When Tl<sub>2</sub>MnF<sub>4</sub> (thallium manganese fluoride) (I4/mmm, no. 139) is calculated with r2SCAN + spin-orbit coupling, the magnetic anisotropy constant is 0.11 MJ/m³ and the magnetic anisotropy energy is 0.087 meV per magnetic atom. When Ti3VIn2 (P-3m1) is calculated with r2SCAN + spin-orbit coupling, the magnetic anisotropy constant is -0.11 MJ/m³, the magnetic anisotropy energy is -0.075 meV per magnetic atom and the spin magnetisation is 0.09 T. We ran r2SCAN + spin-orbit coupling on the V-Co-Pt compound V<sub>4</sub>CoPt<sub>5</sub> (Pmmm, no. 47) and found that its magnetic anisotropy constant is 1.83 MJ/m³ and its magnetic anisotropy energy is 0.32 meV per magnetic atom. We ran r2SCAN + spin-orbit coupling on Mn<sub>3</sub>InC (manganese indium carbide) (Pm-3m, no. 221) and found that its magnetic anisotropy constant is -1.52 MJ/m³ and its magnetic anisotropy energy is -0.22 meV per magnetic atom. We ran r2SCAN + spin-orbit coupling on the Ni-Rh-Pt compound Ni<sub>5</sub>Rh<sub>5</sub>Pt<sub>2</sub> (C2/m, no. 12) and found that its magnetic anisotropy constant is 1.80 MJ/m³, its magnetic anisotropy energy is 0.17 meV per magnetic atom, its magnetic anisotropy field is 6.2 T, its magnetic hardness parameter is 2.06, its bound on the energy product is 106 kJ/m³ and its spin magnetisation is 0.73 T. We ran r2SCAN + spin-orbit coupling on Hf<sub>3</sub>MnB<sub>7</sub> (hafnium manganese boride) (Cmcm, no. 63) and found that its magnetic anisotropy constant is 1.03 MJ/m³, its magnetic anisotropy energy is 0.69 meV per magnetic atom and its spin magnetisation is 0.18 T. When the Ti-Fe-Au compound Ti<sub>2</sub>FeAu (P4/mmm, no. 123) is calculated with r2SCAN + spin-orbit coupling, the magnetic anisotropy constant is 0.68 MJ/m³ and the magnetic anisotropy energy is 0.26 meV per magnetic atom. We ran r2SCAN + spin-orbit coupling on MnGeTeO<sub>6</sub> (P-31c, no. 163) and found that its magnetic anisotropy constant is -0.17 MJ/m³ and its magnetic anisotropy energy is -0.11 meV per magnetic atom. We ran r2SCAN + spin-orbit coupling on the Ni-Ir compound NiIr<sub>2</sub> (Cm, no. 8) and found that its magnetic anisotropy constant is 4.95 MJ/m³, its magnetic anisotropy energy is 1.2 meV per magnetic atom, its magnetic anisotropy field is 27 T, its magnetic hardness parameter is 5.47, its bound on the energy product is 41 kJ/m³ and its spin magnetisation is 0.46 T.